Calculated properties

GaSb3O6 in Cmc21 | HSE06 hybrid DFT | unit cell volume 672.8 Å³ | number of atoms in the cell 40
ScAlN2 in P4/nmm | PET-OMAD-S (machine-learned potential) | unit cell volume 78.88 Å³ | number of formula units Z 2 | volume per atom 9.859 Å³
Nb8Fe in Fmmm | MEAM (force field) | unit cell volume (36 atoms) 618.5 Å³ | volume per atom 17.18 Å³
iron thiophosphate (FePS3) in C2/m | B3LYP (remark: it relaxed far from the starting structure) | unit cell volume (20 atoms) 708.6 Å³
CoRuO4 in Cmmm | r2SCAN meta-GGA | unit cell volume (Z = 2) 113.6 Å³
TmPtIn in P-62m | r2SCAN meta-GGA | unit cell volume (9 atoms) 188.6 Å³
WCuAl in Imma | BEEF-vdW | unit cell volume 164.6 Å³ | number of atoms in the cell 12
K5H4Cl in R-3m | r2SCAN meta-GGA | unit cell volume (hexagonal axes, Z = 3) 734.3 Å³